Calculated properties

| crystal | space group | case | theory | remark | result |
|---|---|---|---|---|---|
| Al0.25Ga0.75N–In0.0625Al0.9375N heterointerface, pseudomorphic on GaN(0001) | - | - | HSE06+SOC | - | conduction band offset ΔE_c (positive if lower in Al0.25Ga0.75N) 0.695 eV; calculated energy gap of Al0.25Ga0.75N 3.68 eV; calculated energy gap of In0.0625Al0.9375N 4.72 eV |
| Fm-3m Rb2Te(110) on Pnma SrSnO3(001) | - | - | r2SCAN+rVV10 with HSE06 band edges | - | valence band offset ΔE_v (positive if lower in SrSnO3) 2.09 eV; conduction band offset ΔE_c (positive if lower in SrSnO3) 1.04 eV |
| In4 Ir1 Sr1 | Pmma | - | r²SCAN | - | G-modulus 39 GPa; elastic modulus 97 GPa |
| YAs3S6 | P21/m | - | r2SCAN+rVV10 | - | formation energy per atom -0.7 eV/atom |
| SbTeI | C2/m | - | r2SCAN+rVV10 | - | mean Bader basin volume V_Bader of Sb 25.8 Å3; mean Bader basin volume V_Bader of Te 37.5 Å3; mean Bader basin volume V_Bader of I 43.8 Å3 |
| tetragonal CHN | - | at 4 GPa | PBE0 | - | calculated band gap E_g 8.5 eV |
| C1 Ge2 Si4 Sn1 | Pm | - | PET-MAD-S 1.6 (machine-learned potential) | - | G_VRH 51.73 GPa; VRH Young's modulus 128.4 GPa; max. Γ phonon freq. (computed cell) 747.5 cm-1; enthalpy of mixing ΔH_mix from the Pm end members SnSi6C and SnGe6C -5.719 meV per atom; Poisson's ratio from the Hill-averaged bulk and shear moduli 0.242; longitudinal sound velocity v_l (polycrystalline) 6.064 km s⁻¹ |
| GaP/AlP0.9375Sb0.0625 on GaP(001) | - | - | HSE06+SOC | - | conduction band offset ΔE_c (positive if lower in GaP) -0.640 eV; valence band offset ΔE_v (positive if lower in AlP0.9375Sb0.0625) 0.164 eV; calculated energy gap of GaP 2.218 eV; calculated energy gap of AlP0.9375Sb0.0625 1.742 eV |
| Ge1 O5 Pb3 | P2_1 | - | r²SCAN | - | hole mass parallel to the c-axis 0.99 m₀; hole mass along the b-axis 1.8 m₀; effective hole mass m_h along the reciprocal axis a* 8.5 m₀ |
| KSr2PuBr8 | P2/m | - | r2SCAN+rVV10 | - | mean atomic volume 37 Å3/atom |
| Nb3 Pt2 Si4 Ta1 | Cm | - | HSE | - | mean atomic volume 15 Å3/atom |
| Ge1 Ni2 Si3 Zr3 | Cm | - | PET-OMat-S (machine-learned potential) | - | G_VRH 71.76 GPa; VRH Young's modulus 185.1 GPa; Poisson's ratio from the Hill-averaged bulk and shear moduli 0.290; longitudinal sound velocity v_l (polycrystalline) 6.147 km s⁻¹; polycrystalline shear wave velocity 3.345 km s⁻¹; Θ_D (elastic) 443.1 K |
| Au4 Cr1 Ta7 | I4mm | - | HISS | - | DOS within ~0.4 eV of E_F 0.356 states/eV per atom |
| CaZnGa4 | P6/mmm | - | r²SCAN | - | formation energy per atom -0.2 eV/atom |
| InAsO3 | Pnma | - | r2SCAN+rVV10 | - | net magnetization 0.0 μB per atom |
| Sr2Ag3ZnIn4 | P-4m2 | - | r²SCAN | - | plasma frequency 5.25 eV; root-mean-square Fermi velocity 7.79 ×10⁵ m/s; ρ_0 × λ 14.4 ×10⁻¹⁶ Ω m²; minimum unscreened plasma frequency 3.94 eV; largest principal value of ω_p 5.79 eV; resistivity × MFP along the best axis 11.7 ×10⁻¹⁶ Ω m² |
| TlNdBr4 | C2/c | - | r2SCAN+rVV10 | - | hole mass along the b-axis 0.87 m₀; effective mass of holes in a direction inclined at 9° to [101] 1.3 m₀; effective mass of holes in the [10−1] direction 5.0 m₀ |
| Cd1 Er2 Ge2 | P4/mbm | - | r²SCAN | - | Re(ε) at 633 nm 11; imaginary part of the relative permittivity at 633 nm 18 |
| C18H11N3O2 | P1 | - | r2SCAN+rVV10 shifted to the HSE06 gap | - | calculated absorption threshold measured from the band-gap energy 0.00 eV; direct absorption onset at α = 10 μm⁻¹ 2.12 eV; ideal solar conversion efficiency of a 0.5 micron thick PV cell without phonon-assisted absorption 20.9 % |
| amorphous Si70La21B9 oxynitride with 41% N | - | - | r²SCAN | a learned potential made the glass | static relative permittivity 10.481 |
| C14H4S12 | P2_1 | - | rVV10 | - | formation energy per atom 0.2 eV/atom |
| Ag1 Ca3 Ni1 | P2_1/m | - | r²SCAN | - | elastic stiffness constant C11 52.1 GPa; elastic stiffness constant C12 28.4 GPa; elastic stiffness constant C13 24.0 GPa; elastic stiffness constant C22 54.7 GPa; elastic stiffness constant C23 29.7 GPa; elastic stiffness constant C33 42.2 GPa |
| Ag1 Au3 Sr4 | Pmm2 | - | r²SCAN | - | calculated band gap E_g 0.0 eV |
| Cu1 Rb1 S1 Se2 Ti1 | Cmcm | - | r²SCAN | - | CIELAB lightness L* 63; redness (a*) 9; yellowness (b*) 11; CIE 1976 a,b chroma 14 |
| Co4 Ga1 Ge3 | R3 | - | r²SCAN | - | density ρ 8.88 g/cc; energy relative to the most stable decomposition products 39 meV per atom; crystal binding energy relative to isolated atoms 4.24 eV/atom; DOS(E_F) 0.19 per eV per atom |
| ScCu4Sn | F-43m | (110) surface, ending in half a plane of Cu over ScCu2Sn | r²SCAN | - | out-of-plane displacement of outer copper atoms (positive away from the slab centre) -0.26 Å |
| Fe14RuIr | Cmmm | - | r²SCAN | - | mean Bader basin volume V_Bader of Fe 11.5 Å3; mean Bader basin volume V_Bader of Ru 15.8 Å3; mean Bader basin volume V_Bader of Ir 18.2 Å3 |
| Cu3 O11 V2 | C2/m | (100)-oriented surface, top layer O, then 2 O and O | r²SCAN | - | E_vac − E_F 7.6 eV |
| Ca3 Pb1 Se4 | Pm-3m | wavelength: 980, thickness: 1000, diameter: 20, bias: 1, gap: HSE06, bands: hse06 | a photodiode's simulation (drift-diffusion, with HSE06's gap and carriers and r2SCAN+rVV10's spectrum) | - | photodiode 3 dB bandwidth 22.88 GHz; quantum efficiency under 980 nm illumination 100 %; bandwidth-efficiency product 22.87 GHz; photocurrent density at saturation 1282.7 A/cm² |
| Ga4 In3 Zn2 | P-1 | - | r²SCAN | - | per-atom electron population of the occupied Ga(4s) states 1.3; band center ε_4s − E_F of occupied Ga states -6.11 eV; per-atom electron population of the occupied Ga(4p) states 2.3; band center ε_4p − E_F of occupied Ga states -3.53 eV |
| As3 Ga5 Se3 | Pmm2 | Se antisite on the Ga site (Se_Ga), site 2h at 0.5 0.17 0.5 | r2SCAN+rVV10 with HSE06 band edges | - | ε(+/0) − E_v 0.46 eV; E_c − ε(+/0) 1.01 eV; ε(0/-) − E_v 0.56 eV; E_c − ε(0/-) 0.90 eV |
| CaNiAs2O7 | P21/c | - | r2SCAN+U | - | K_0 88 GPa |